DFT results

Ga3Ni12V [P4/mmm]; DFT (r2SCAN); distance to the convex hull: 0.0 meV atom⁻¹; energy of cohesion: 4.60 eV atom⁻¹; N(E_F): 0.53 per eV per atom; γ_band: 20.0 mJ/(mol K²); ρ: 9.10 g/cm3
Co2PtAl3 [P4/mmm]; PBEsol+DMFT; Sommerfeld coefficient γ: 5.466 mJ/(mol K²)
InMgY2 [P4/mmm]; DFT (r2SCAN); distance to the convex hull: 13 meV atom⁻¹; energy of cohesion: 3.49 eV atom⁻¹; N(E_F): 0.78 per eV per atom; γ_band: 7.32 mJ/(mol K²); ρ: 4.92 g/cm3
LaOSe [I4/mmm]; DFT (r2SCAN); distance to the convex hull: 130 meV atom⁻¹; energy of cohesion: 5.84 eV atom⁻¹; N(E_F): 0.14 per eV per atom; γ_band: 0.99 mJ/(mol K²); ρ: 6.01 g/cm3
Ca3Cu2V3O12 [I41/acd]; r2SCAN+U; distance to the convex hull: 16 meV atom⁻¹; N(E_F): 0.23 per eV per atom; γ_band: 10.6 mJ/(mol K²); ρ: 4.10 g/cm3
AlTi4N2S [P-6m2]; PBEsol+DMFT; Sommerfeld coefficient γ: 13.464 mJ/(mol K²)
AlCo4W [P-3m1]; PBEsol+DMFT; Sommerfeld coefficient γ: 41.640 mJ/(mol K²)
CaSi2B2O8 [P-1]; DFT (r2SCAN); heat capacity C_v at 50 K: 10 J/(mol K); heat capacity C_v at 100 K: 43 J/(mol K); heat capacity C_v at 200 K: 121 J/(mol K); heat capacity C_v at 298 K: 182 J/(mol K); heat capacity C_v at 600 K: 270 J/(mol K); heat capacity C_v at 1000 K: 303 J/(mol K)
W3MoSi2 [Fmm2]; PBEsol+DMFT; Sommerfeld coefficient γ: 9.156 mJ/(mol K²)
Ga2Ru2Sr [I4/mmm]; PBEsol+DMFT; Sommerfeld coefficient γ: 20.815 mJ/(mol K²)
RuCo4Zr5 [P4/mmm]; DFT (r2SCAN); distance to the convex hull: 4 meV atom⁻¹; energy of cohesion: 5.76 eV atom⁻¹; N(E_F): 0.53 per eV per atom; γ_band: 12.4 mJ/(mol K²); ρ: 7.89 g/cm3
Ru [Fm-3m]; DFT-PBEsol; linear CTE α_avg (300 K): 7.559 ppm/K; Grüneisen parameter at 300 K: 2.590; isobaric heat capacity C_p at T = 300 K: 24.69 J/(mol K); entropy S at T = 298.15 K: 31.11 J/(mol K); vs measured: Ru (hcp, P63/mmc): linear thermal expansion coefficient 6.4 10⁻⁶/K, standard entropy 28.53 J/(mol K) (298 K); Ru (hexagonal, P63/mmc): heat capacity 24.1 J/(mol K) (298 K)
FeSbSe [P21/c]; DFT (r2SCAN); heat capacity C_v at 50 K: 13.8 J/(mol K); heat capacity C_v at 100 K: 40.2 J/(mol K); heat capacity C_v at 200 K: 62.4 J/(mol K); heat capacity C_v at 298 K: 68.7 J/(mol K); heat capacity C_v at 600 K: 73.2 J/(mol K); heat capacity C_v at 1000 K: 74.1 J/(mol K)
iron (Fe) [Fm-3m], +1% uniaxial strain along [111]; PBEsol+DMFT; Sommerfeld coefficient γ: 7.336 mJ/(mol K²); vs measured: unstrained Fe (Im-3m): Sommerfeld coefficient 5.02 mJ/(mol K²) (low-temperature linear term, rough value)
Y3Zr2Sb3 [P63/mcm]; r2SCAN+rVV10; distance to the convex hull: 31 meV atom⁻¹; energy of cohesion: 5.22 eV atom⁻¹; N(E_F): 0.52 per eV per atom; γ_band: 9.76 mJ/(mol K²); ρ: 6.76 g/cm3; heat of formation with spin-orbit effects included: -1.049 eV atom⁻¹
CoSc3 [P63/mmc]; PBEsol+DMFT; Sommerfeld coefficient γ: 18.124 mJ/(mol K²)
VPd5 [Cmmm], -1.6% biaxial strain in the (100) plane; PBEsol+DMFT; Sommerfeld coefficient γ: 30.660 mJ/(mol K²)
HfVTi2S8 [P3m1]; PBEsol+DMFT; Sommerfeld coefficient γ: 28.43 mJ/(mol K²)
ordered GaP0.4As0.4Sb0.2 [Imm2]; DFT-PBEsol; minimum optical phonon frequency ω_min at the Γ point (imaginary modes negative): 49.15 cm⁻¹; linear CTE α_avg (300 K): 4.971 ppm/K; Grüneisen parameter at 300 K: 0.628; isobaric heat capacity C_p at T = 300 K: 45.86 J/(mol K); entropy S at T = 298.15 K: 64.74 J/(mol K)
Cu3PdRuCo2 [Fmm2]; PBEsol+DMFT; Sommerfeld coefficient γ: 72.66 mJ/(mol K²)
Cu3Ni [Cmmm]; DFT (r2SCAN); distance to the convex hull: 61 meV atom⁻¹; energy of cohesion: 4.02 eV atom⁻¹; N(E_F): 0.45 per eV per atom; γ_band: 4.24 mJ/(mol K²); ρ: 9.24 g/cm3
Al2NiZr3N [Fd-3m]; r2SCAN, harmonic; upper bound over lower bound of the lowest forbidden phonon frequency range (DFT-r2SCAN, 1 if there is none): 1.03; r2SCAN ZPE: 47.6 meV atom⁻¹; entropy of lattice vibrations at 298 K at the r2SCAN level: 169.4 J/(mol K)
IrNiCo8 [P3m1]; PBEsol+DMFT; Sommerfeld coefficient γ: 149.9 mJ/(mol K²)
CrNi12Si3 [P4/mmm]; DFT (r2SCAN); distance to the convex hull: 16 meV atom⁻¹; energy of cohesion: 4.90 eV atom⁻¹; N(E_F): 0.57 per eV per atom; γ_band: 21.6 mJ/(mol K²); ρ: 8.29 g/cm3